Simulation summary

Ta5Si3 on Si(001)
functional: r²SCAN with HSE06 band edges
remark: this method failed its lab check
Schottky barrier height for electrons: 0.47 eV
Schottky barrier height for holes: 0.65 eV

Sc2HfInC (P4/mmm), +0.5% uniaxial strain along [110]
functional: HSE
lowest zone-centre optic mode frequency (negative when imaginary): 124.8 cm^-1

Sc3TiPd12 intermetallic (No. 164)
functional: HSE
near-Fermi-level density of states (DOS, window half-width ≈ 0.4 eV): 0.391 states/eV per atom

InSb(110) covered by AlF3(01-12)
functional: r²SCAN+rVV10 with HSE06 band edges
valence band offset ΔE_v (positive if lower in InSb): -7.99 eV

La6CuAu intermetallic (No. 139)
functional: r²SCAN
energy of cohesion: 4.10 eV atom⁻¹
density: 7.13 g cm⁻³
energy of formation including the spin-orbit interaction: -0.241 eV atom⁻¹

LaSc5In4 (P4/mmm)
functional: r²SCAN
real part of the dielectric function at 633 nm: -0.89
Im(ε) at 633 nm: 22

TlSbBr4 (No. 15)
functional: r²SCAN+rVV10
conduction-band effective mass: 0.75 m_0

VSn2TaTe7Se (No. 6)
functional: vdW-DF2
volume per atom: 35.0 A^3/atom

TiV intermetallic (No. 11)
functional: r²SCAN
volume per atom: 15.9 A^3/atom

rubidium barium niobium oxide Rb2BaNb2O7 (No. 12)
functional: r²SCAN
conduction-band effective mass: 0.61 m_0

Cs2TiO(P2O7) (P212121)
functional: r²SCAN
elastic stiffness constant C11: 66.5 GPa
elastic stiffness constant C12: 18.4 GPa
elastic stiffness constant C13: 16.4 GPa
elastic stiffness constant C22: 54.0 GPa
elastic stiffness constant C23: 23.7 GPa
elastic stiffness constant C33: 34.6 GPa

Zn2Si2As3P (No. 5)
functional: r²SCAN shifted to the HSE06 gap
index of refraction for b-polarized light (589 nm): 3.57
refractive index at 589 nm at 7° to the c axis: 3.58
refractive index (589 nm, nearly ⊥ bc plane): 3.63

Pn-3m Cu2O(111) on I4/m Ba2CaWO6(101)
functional: r²SCAN+rVV10 with HSE06 band edges
valence band offset ΔE_v (positive if lower in Ba2CaWO6): 1.16 eV
conduction band offset ΔE_c (positive if lower in Ba2CaWO6): -1.13 eV

sulfur (No. 9)
functional: r²SCAN+rVV10
electron effective mass m* along a direction tilted 18° from the reciprocal axis a*: 0.77 m_0
electron mass 18° off the c-axis: 1.4 m_0
conduction-band effective mass along b: 14 m_0

VMnCoPt intermetallic (No. 47)
functional: r²SCAN
compression modulus: 163 GPa

V2Cr3 (I4/mmm), +1% biaxial strain in the (110) plane
functional: r²SCAN
lowest zone-centre optic mode frequency (negative when imaginary): 123.5 cm^-1